{"formula": "TiPt8/InGaP2(001) interface", "xc": "r²SCAN with HSE06 band edges", "remark": "this method failed its lab check", "electron Schottky barrier [eV]": 0.88, "hole Schottky barrier [eV]": 0.85}
{"formula": "ZrNi2Si2/InP(001) interface", "xc": "r²SCAN with HSE06 band edges", "remark": "this method failed its lab check", "electron Schottky barrier [eV]": 0.44, "hole Schottky barrier [eV]": 0.90}
{"formula": "Al(111) deposited on Sn-ended SrSnO3(010) (orthorhombic perovskite type)", "xc": "r²SCAN+rVV10 with HSE06 band edges", "electron Schottky barrier [eV]": 0.24}
{"formula": "P4132 Ta3Al2C(100) on Fm-3m CaO(100)", "xc": "r²SCAN+rVV10 with HSE06 band edges", "remark": "this method failed a lab check: a barrier's change between two metals on one substrate", "electron Schottky barrier [eV]": 1.17, "hole Schottky barrier [eV]": 4.14}
{"formula": "Cr(110) deposited on Ca-ended CaTiO3(010) (orthorhombic perovskite type)", "xc": "r²SCAN+rVV10 with HSE06 band edges", "electron Schottky barrier [eV]": 0.0936}
{"formula": "Pnnm Ti2Se(010) on Pnma SrY2O4(100)", "xc": "r²SCAN+rVV10 with HSE06 band edges", "remark": "this method failed a lab check: a barrier's change between two metals on one substrate", "electron Schottky barrier [eV]": 1.87, "hole Schottky barrier [eV]": 3.43}
{"formula": "1L-GeS contacted by Os(0001)", "xc": "r²SCAN+rVV10 with HSE06 band edges", "remark": "the sheet didn't stay whole; this method failed a lab check: a barrier's change between two contacts, against spectra", "electron Schottky barrier [eV]": 0.822, "hole Schottky barrier [eV]": 1.577}
{"formula": "orthorhombic Zr3AlN(001) contact to hexagonal AlN(10-10)", "xc": "r²SCAN+rVV10 with HSE06 band edges", "remark": "this method failed a lab check: a barrier's change between two metals on one substrate", "electron Schottky barrier [eV]": 2.46, "hole Schottky barrier [eV]": 3.19}
{"formula": "orthorhombic PtGe2(110) contact to orthorhombic AlInN2(100) [wurtzite (11-20)]", "xc": "r²SCAN+rVV10 with HSE06 band edges", "remark": "this method failed a lab check: a barrier's change between two metals on one substrate", "electron Schottky barrier [eV]": 0.348, "hole Schottky barrier [eV]": 2.17}
{"formula": "Hf3Si2/Si(111) interface, with segregated Au", "xc": "r²SCAN with HSE06 band edges", "remark": "this method failed its lab check", "electron Schottky barrier [eV]": 0.44, "hole Schottky barrier [eV]": 0.68}
{"formula": "CuAu-I-type MnPt(001) contact to cubic PtP2(100)", "xc": "r²SCAN+rVV10 with HSE06 band edges", "remark": "this method failed a lab check: a barrier's change between two metals on one substrate", "electron Schottky barrier [eV]": 1.03, "hole Schottky barrier [eV]": 0.730}
{"formula": "Pt(001) on Al2O3(100) (β-gallia structure)", "xc": "r²SCAN+rVV10 with HSE06 band edges", "electron Schottky barrier [eV]": 3.63}